Formula; Space group; Case; Functional; CBM depth below vacuum [eV]
arsenic(III) oxide; -; neutral v_O (site 1 of 3) in a sheet, 20-site supercell; TASK; 1.62
P2S6Te; R3; (0001) surface plane, 3 S termination above P, from the bulk band edges; hybrid DFT (HSE06); 4.43
CrPS4; C2/m; (001) surface, ending in 2 S over S, from the bulk band edges; r2SCAN+rVV10; 4.83
hafnium titanate; Cmmm; (110) surface plane, O termination above Hf, from the bulk band edges; DFT (r2SCAN); 5.43
zinc ultraphosphate; P-1; (01-1) surface plane, O (out of 3 O) termination above 2 O (out of 3 O) and O, from the bulk band edges; DFT (r2SCAN); 3.90
GdSe2Tl; R-3m; (11-20) surface plane, d_slab = 8.3 Å; DFT (r2SCAN); 2.91
BaMg2P2; I4/mmm; (001) surface, ending in half a plane of Ba over P, from the bulk band edges; DFT (r2SCAN); 0.82
Ba3ZnNb2O9; P-3m1; (0001) surface, ending in half a plane of Zn over BaO3, from the bulk band edges; DFT (r2SCAN); 1.28
In2Nb3F9; C2/m; (001) surface, ending in 2 In over 5 F, from the bulk band edges; hybrid DFT (HSE06); 2.37
C12H22CaO14; C2; (101) surface, ending in H (out of HO2) over O, H, 2 H, 2 O (out of HO2) and H, from the bulk band edges; hybrid DFT (HSE06); 1.06
Ge5Si11; Cm; (001) surface, ending in Ge over Ge and Ge, from the bulk band edges; DFT (r2SCAN); 3.88
Bi2Sb2STe5; Cm; sheet, 1 layer; r2SCAN+D3(BJ); 4.34
Bi2(SeO3)3; P21/c; (100) surface, ending in O over Se, from the bulk band edges; DFT (r2SCAN); 2.88
C4H14Br4N2Pb; P-1; (112) surface, ending in 2 Br over H7Br, from the bulk band edges; r2SCAN+rVV10; 3.06
paralstonite barium calcium carbonate; -; (10-10) surface plane, O termination above O and Ca, from the bulk band edges; hybrid DFT (HSE06); 1.37
Sr3SiCl2; Immm; (010) surface, 13.2 Å film; hybrid DFT (HSE06); 1.34
stannite-type Ag2FeS4Sn; -; (110) surface plane, Ag2S2 termination above FeSnS2, from the bulk band edges; DFT (r2SCAN); 5.08
MgNiO3; R-3; (01-12) surface plane, O termination above O and Mg, from the bulk band edges; r2SCAN+U; 4.95
FLa3N4Si; Pnma; (100) surface plane, NF termination above 2 La, from the bulk band edges; DFT (r2SCAN); 1.74
BeMgP4Sn2; I-4; (110) surface plane, BeSnP2 termination above P, from the bulk band edges; hybrid DFT (HSE06); 4.08
InSiTe3; P-31m; sheet, 3 layers; DFT (LDA); 4.85
O6SbScZn2; R3; (11-20) surface plane, 2 O termination above O, from the bulk band edges; hybrid DFT (HSE06); 3.79
P2PtSi3; P1; (014) surface plane, P2PtSi3 termination above P2PtSi3, from the bulk band edges; hybrid DFT (HSE06); 4.47
Ba2Se3; P-1; (001) surface plane, d_slab = 6.5 Å; hybrid DFT (HSE06); 1.89
B12MgSi2; Pnma; (101) surface plane, B termination above SiB3, from the bulk band edges; DFT (r2SCAN); 2.95
C3Ca3IrN3; P6_3/m; (0001) surface plane, C3Ca3IrN3 termination above C3Ca3IrN3, from the bulk band edges; DFT (r2SCAN); 2.36
Al3In2P5; R3m; (11-20) surface plane, d_slab = 6.0 Å; DFT-PBEsol; 5.00
Ba4Se3Si2Te5; P1; (001) surface plane, Ba termination above Te, from the bulk band edges; hybrid DFT (HSE06); 2.00
BZO; R-3c; (10-10) surface plane, d_slab = 6.8 Å; DFT (r2SCAN); 1.26
AgBi2ClS3; P2_1/m; (010) surface plane, d_slab = 6.0 Å; LAK; 4.29
ClCsO5SeU; P2_1/c; (011) surface plane, Cl termination above O, from the bulk band edges; DFT (r2SCAN); 4.88
MgCd2ZnSe4; I-4; (001) surface, ending in Cd (out of MgCd) over 2 Se, from the bulk band edges; r2SCAN+rVV10; 4.06